| Crystal | Symmetry | Functional | Result |
|---|---|---|---|
| trigonal In3P2As | No. 156 | r²SCAN | cell volume (6 atoms) 159.8 Å³ |
| rhombohedral Zn2SeTe | No. 160 | PET-MAD-S 1.6+D3(BJ) (machine-learned potential) | cell volume (hexagonal axes) 301.4 Å³; number of formula units Z 3 |
| tetragonal Rb2PtI5 | No. 123 | r2SCAN+rVV10 | cell volume 669.8 Å³; number of formula units Z 2 |
| MgHg2Te3 | Imm2 | MACE-MPA-0 (machine-learned potential) | cell volume 434.7 Å³; number of atoms in the cell 12 |
| rhombohedral InAl2GaO6 | No. 146 | LDA | cell volume (hexagonal axes) 284.2 Å³; number of formula units Z 3 |
| tetragonal AlGaSe5 | No. 82 | TM | cell volume 329.7 Å³; number of atoms in the cell 14 |
| hexagonal ordered AlS0.5Se0.5 | No. 187 | MACE-MPA-0+D3(BJ) (machine-learned potential) | cell volume (8 atoms) 187.7 Å³ |
| tetragonal La2ReO6 | No. 139 | PBE | cell volume 253.6 Å³; number of formula units Z 2; volume per atom 14.09 Å³ |
| orthorhombic Ca5Ga2Sb6 | No. 55 | r2SCAN+rVV10 | cell volume 747.0 Å³; number of formula units Z 2; volume per atom 28.73 Å³ |
| monoclinic Li3LaAu4 | No. 12 | PBEsol | cell volume 293.4 Å³; number of formula units Z 2 |
| cubic Co | No. 225 | r²SCAN | cell volume 43.73 Å³; number of atoms in the cell 4 |
| CaHgSn | P63mc | r²SCAN | cell volume 157.9 Å³; number of formula units Z 2 |